Simulation summary

LDA run on cubic RuCuAl (F-43m) finished: cell volume = 182.1 Å³, number of formula units Z = 4, volume per atom = 15.18 Å³
r2SCAN run on La2Be2GeSi (P-6m2) finished: unit cell volume = 123.8 Å³, number of formula units Z = 1
LDA run on tetragonal Mn3Fe3Zr2N2 (P-4m2) finished: unit cell volume = 107.8 Å³, number of atoms in the cell = 10
PET-OMAD-S (machine-learned potential) run on HgS (P42/mnm) finished: volume of the unit cell = 212.8 Å³, number of atoms in the cell = 8
LDA run on cubic NaBi2 (Fd-3m) finished: volume of the unit cell = 780.7 Å³, number of atoms in the cell = 24
PET-OMat-S (machine-learned potential) run on tetragonal AuCuInGaSe4 (I-4) finished: volume of the unit cell (Z = 2) = 407.0 Å³
r2SCAN+U run on trigonal Ra3MnSn2O9 (P-3m1) finished: volume of the conventional unit cell = 208.7 Å³, number of formula units Z = 1, volume per atom = 13.91 Å³
PBEsol run on monoclinic Ga2In8As3PSb6 (Pm) finished: volume of the unit cell = 611.4 Å³, number of atoms in the cell = 20
r2SCAN+U run on orthorhombic CuMnSbO4F2 (Pna21) finished: conventional cell volume (36 atoms) = 400.3 Å³
PBE run on monoclinic ErTbTi2Fe22 (Cm) finished: unit cell volume (Z = 2) = 673.4 Å³
HSE06 run on Rb2TeO4 (C2/m) finished: cell volume = 603.1 Å³, number of formula units Z = 4
r2SCAN+rVV10 run on HfGeS3 (Pnma) finished: unit-cell volume = 459.8 Å³, number of formula units Z = 4, volume per atom = 22.99 Å³
MACE-MPA-0 (machine-learned potential) run on cubic CoNiZnGe (F-43m) finished: cell volume = 193.9 Å³, number of formula units Z = 4
r2SCAN run on trigonal ZnMnSe2 (P3m1) finished: unit cell volume = 95.60 Å³, number of formula units Z = 1
PET-OMat-S (machine-learned potential) run on tetragonal Y4RuAg3 (P4/mmm) finished: volume of the unit cell (8 atoms) = 183.7 Å³
r2SCAN run on Na2LiVS2Se2 (P2) finished: volume of the conventional unit cell (Z = 1) = 289.1 Å³
r2SCAN+rVV10 run on monoclinic K2Ce2SnSe6 (C2/m) finished: cell volume (22 atoms) = 708.2 Å³, volume per atom = 32.19 Å³
PBE0 run on monoclinic P2Se5 (P21/c) finished: unit cell volume (Z = 4) = 921.2 Å³, volume per atom = 32.90 Å³
LDA run on TlInAsI (Fmmm) finished: cell volume (32 atoms) = 939.0 Å³
vdW-DF2 run on orthorhombic CsB3O5 (P212121) finished: volume of the conventional unit cell = 514.1 Å³, number of formula units Z = 4
r2SCAN run on orthorhombic LuCu2ScS4 (Pmc21) finished: volume of the conventional unit cell = 302.7 Å³, number of atoms in the cell = 16
PET-MAD-S 1.6 (machine-learned potential) run on YSc2Ga2N5 (R-3m) finished: volume of the unit cell (hexagonal axes, 30 atoms) = 334.3 Å³, volume per atom = 11.14 Å³
r2SCAN+U run on monoclinic CuTa2(P2O7)3 (P21/c) finished: unit cell volume = 788.4 Å³, number of atoms in the cell = 60
r2SCAN+U run on monoclinic TiWO5 (Cm) finished: cell volume = 184.4 Å³, number of formula units Z = 2
PBEsol run on CuGe2As3 (Cc) finished: conventional cell volume (Z = 4) = 523.9 Å³
r2SCAN+rVV10 run on tetragonal ScRhPd2 (P4/mmm) finished: unit cell volume = 60.76 Å³, number of formula units Z = 1
LDA run on GeS2O8 (C2/m) finished: unit cell volume = 266.4 Å³, number of atoms in the cell = 22
optB88-vdW run on rhombohedral BaPbTi2O6 (R3m) finished: unit-cell volume (hexagonal axes, 30 atoms) = 388.2 Å³
r2SCAN run on Li2Ga2GeS6 (Fdd2) finished: conventional cell volume (88 atoms) = 1920 Å³
r2SCAN run on AlB2O4F (Cm) finished: volume of the conventional unit cell (16 atoms) = 136.5 Å³, volume per atom = 8.530 Å³
MACE-MPA-0 (machine-learned potential) run on orthorhombic Fe3PtPd4Ni4 (Pmm2) finished: cell volume = 159.6 Å³, number of atoms in the cell = 12
MACE-MPA-0 (machine-learned potential) run on RhCu6 (Fmmm) finished: conventional cell volume (28 atoms) = 352.1 Å³, volume per atom = 12.58 Å³